Calculated properties

C9H10ClNO2 in P-1, no. 2 was studied in r²SCAN+rVV10, where its nearest neighbours (H–O) equals 0.98 Å, its nearest neighbours (H–N) equals 1.03 Å, its nearest neighbours (C–H) equals 1.08 Å, its nearest neighbours (C–N) equals 1.33 Å, its nearest neighbours (C–O) equals 1.34 Å and its nearest neighbours (C–C) equals 1.37 Å.

MnHgNaCl6 in C2/c, no. 15 was studied in r²SCAN+U+rVV10, where its nearest neighbours (Mn–Cl) equals 2.30 Å, its nearest neighbours (Hg–Cl) equals 2.53 Å and its nearest neighbours (Na–Cl) equals 2.73 Å.

SrMg2Au4 in I4/mmm was studied in r2SCAN meta-GGA, where its nearest neighbours (Au–Au) equals 2.81 Å, its nearest neighbours (Mg–Mg) equals 2.83 Å and its nearest neighbours (Sr–Au) equals 3.05 Å.

Within r²SCAN+U, Np3BaK4O12 in Im-3m, no. 229 is found to have a nearest neighbours (Np–O) of 1.88 Å, a nearest neighbours (Ba–O) of 2.50 Å and a nearest neighbours (K–O) of 3.10 Å.

Within r2SCAN meta-GGA, AcP3N6 in Ibam, no. 72 is found to have a nearest neighbours (P–N) of 1.52 Å and a nearest neighbours (Ac–N) of 2.71 Å.

RuRh2CaO6 in R3, no. 146 was studied in r2SCAN meta-GGA, where its nearest neighbours (Ru–O) equals 1.99 Å, its nearest neighbours (Rh–O) equals 2.03 Å and its nearest neighbours (Ca–O) equals 2.21 Å.

Within r2SCAN meta-GGA, RuBi6O12 in P-1, no. 2 is found to have a nearest neighbours (Ru–O) of 1.91 Å and a nearest neighbours (Bi–O) of 2.14 Å.

Within r2SCAN meta-GGA, NbVPt2 in Cmmm is found to have a nearest neighbours (Nb–Nb) of 2.76 Å, a nearest neighbours (Pt–Pt) of 2.76 Å and a nearest neighbours (V–V) of 2.76 Å.

Ti5MoFe4 in P4/mmm was studied in r2SCAN meta-GGA, where its nearest neighbours (Ti–Fe) equals 2.55 Å and its nearest neighbours (Ti–Mo) equals 2.70 Å.

Ga2Ba5As6 in Pbam, no. 55 was studied in r²SCAN+rVV10, where its nearest neighbours (As–As) equals 2.48 Å, its nearest neighbours (Ga–As) equals 2.50 Å and its nearest neighbours (Ba–As) equals 3.26 Å.

Pd9Mg2Y in P4/mmm, no. 123 was studied in r2SCAN meta-GGA, where its nearest neighbours (Mg–Pd) equals 2.76 Å, its nearest neighbours (Pd–Pd) equals 2.76 Å and its nearest neighbours (Y–Pd) equals 2.84 Å.

Within r²SCAN+rVV10, C30H32N6NiO4P2S4 in P-1, no. 2 is found to have a nearest neighbours (P–S) of 2.00 Å and a nearest neighbours (N–Ni) of 2.13 Å.

Within r²SCAN+U, V3Mg4CaO12 in Cc, no. 9 is found to have a nearest neighbours (V–O) of 1.71 Å, a nearest neighbours (Mg–O) of 2.01 Å and a nearest neighbours (Ca–O) of 2.29 Å.

Within r2SCAN meta-GGA, PaNaOSe2 in Cmcm, no. 63 is found to have a nearest neighbours (Pa–O) of 2.13 Å and a nearest neighbours (Na–Se) of 2.85 Å.

OsCuO4 in P2/c, no. 13 was studied in r2SCAN meta-GGA, where its nearest neighbours (Os–O) equals 1.80 Å and its nearest neighbours (Cu–O) equals 2.00 Å.

Within r2SCAN meta-GGA, SnHf4Si in P4/mcc, no. 124 is found to have a nearest neighbours (Si–Si) of 2.71 Å, a nearest neighbours (Sn–Sn) of 2.71 Å and a nearest neighbours (Hf–Si) of 2.78 Å.

Within r2SCAN meta-GGA, Ti3TaPd2 in P4/mmm is found to have a nearest neighbours (Ti–Pd) of 2.70 Å and a nearest neighbours (Ti–Ta) of 2.85 Å.

Within r²SCAN+U, SrMn3C4O12 in R32, no. 155 is found to have a nearest neighbours (C–O) of 1.28 Å, a nearest neighbours (Mn–O) of 2.12 Å and a nearest neighbours (Sr–O) of 2.51 Å.

Zn2PtCo in P4/mmm, no. 123 was studied in r2SCAN meta-GGA, where its nearest neighbours (Co–Zn) equals 2.63 Å and its nearest neighbours (Pt–Zn) equals 2.63 Å.

Rb6AgI5 in C2/m was studied in r²SCAN+rVV10, where its nearest neighbours (Rb–Ag) equals 3.61 Å and its nearest neighbours (Rb–I) equals 3.64 Å.

Sn4Ti3Sc2 in P2_1/c, no. 14 was studied in r2SCAN meta-GGA, where its nearest neighbours (Ti–Sn) equals 2.72 Å and its nearest neighbours (Sc–Sn) equals 2.90 Å.

Within r²SCAN+rVV10, Cs5S2I in I4/mcm, no. 140 is found to have a nearest neighbours (Cs–S) of 3.31 Å and a nearest neighbours (Cs–I) of 3.82 Å.

PdNi2Si2 in C2/m, no. 12 was studied in r2SCAN meta-GGA, where its nearest neighbours (Ni–Si) equals 2.21 Å and its nearest neighbours (Pd–Si) equals 2.40 Å.

Within r²SCAN+U, CrAl3O6 in Pc, no. 7 is found to have a nearest neighbours (Al–O) of 1.84 Å and a nearest neighbours (Cr–O) of 1.95 Å.